Calculated properties

Compound & Symmetry & System & Method & Remark & Result \\
\hline
O$_{60}$La$_{40}$ glass & - & H-on-O substitution (H$_{\mathrm{O}}$) & HSE06 hybrid DFT & this method failed its lab check; a learned potential made the glass & standard deviation over sites of the transition level above valence band (+1/0) 0.23 eV \\
PbAs2O6 & P-31m & holes & r2SCAN + spin-orbit coupling & - & highest power factor over relaxation time (with a coefficient of at least 100 microvolt per K, 600 K) 25 ×10¹⁰ W/(m K² s) \\
YHS & P$\bar{6}$m2, no. 187 & - & r2SCAN meta-GGA & - & electron mass (in the ab plane) 0.26 m_e; electron mass (along c) 0.55 m_e \\
Ca$_{8}$AlSn$_{2}$ & Immm, no. 71 & - & r2SCAN meta-GGA & - & energy above hull 88 meV/atom; cohesive energy 2.83 eV/atom; density 2.79 g/cm³; formation energy with spin-orbit coupling -0.392 eV/atom \\
ErPtBi & F$\bar{4}$3m, no. 216 & +1% (001) biaxial strain & GGA-PBEsol & - & magnetic moment 0.91 μB per atom \\
Lu$_{3}$B$_{5}$O$_{12}$ & Pmna, no. 53 & Zr-on-Lu substitution (Zr$_{\mathrm{Lu}}$), Wyckoff position 4e at (0.13, 0, 0) & r2SCAN with HSE06 band edges & - & unpaired electrons (charge +1) 0.00; unpaired electrons (charge 0) 1 \\
RbLiPbSe$_{2}$ & C2/m, no. 12 & - & r2SCAN+rVV10 & - & hole mass (along b) 1.3 m_e; hole mass (at 5° from a) 1.6 m_e; hole mass (at 5° from the normal to the ab plane) 12 m_e \\
CuZn2AlTe4 & I-42m & Mg on Cu's site, in the growth that favours it most & r2SCAN+rVV10 with HSE06 band edges & - & formation energy with Fermi level in mid gap 0.87 eV \\
amorphous Co68P19W13 & - & - & r2SCAN meta-GGA & a learned potential made the glass & harmonic heat capacity (100 K) 0.183 J/(g K); harmonic heat capacity (150 K) 0.251 J/(g K); harmonic heat capacity (200 K) 0.288 J/(g K); harmonic heat capacity (250 K) 0.309 J/(g K); harmonic heat capacity (300 K) 0.322 J/(g K); harmonic heat capacity (400 K) 0.336 J/(g K) \\
Sc2Ni2Ge & Immm & +3% biaxial strain in the (010) plane & HSE03 & - & density of states within about 0.2 eV of the Fermi level 0.486 states/eV per atom; energy relative to the unstrained cell 18.87 meV/atom; mean in-plane stress, positive in tension 6.269 GPa \\
trigonal GeO$_{2}$(10$\bar{1}$0) on a HfSe$_{3}$(001) substrate & - & - & r2SCAN+rVV10 & - & shortest distance across 2.38 Å \\
tetragonal Mo5Si3 & I4/mcm & dilute B solute on Si's site & r2SCAN meta-GGA & with a chemical potential of -0.75 eV for the replaced atom & heat of solution from its element -0.13 eV \\